Computed values

A15 Mo$_3$Si (space group Pm$\bar{3}$n) by r2SCAN+D3(BJ)-ATM+SOC -> DOS near E$_F$ (about ±0.4 eV) 0.463 states/eV per atom